DFT results

Y₈IrAg₂ in C2/m
functional: r2SCAN
net magnetization: 0.08 μB/atom

CaAl₂C₂ in P-3m1, at 2 GPa
functional: r2SCAN
calculated minimum direct band gap: 2.228 eV

interface of LaScO₃ with LaLuO₃, coherently strained to (001)-oriented LaInO₃
functional: a dielectric-dependent hybrid + spin-orbit coupling
remark: this method failed a lab check: barrier for electrons
conduction-band edge of LaLuO₃ above that of LaScO₃: 0.837 eV

TmCuSn in P6₃/mmc
functional: r2SCAN
unscreened plasma energy of the conduction electrons: 3.47 eV
smallest principal Drude plasma energy ħω_p: 2.43 eV
lowest plasmon excitation energy: 14.19 eV
−ε1/ε2 at 633 nm: 0.33
solar absorptance of an opaque sample: 46 %
visible light transmittance of a 10 nm film: 36 %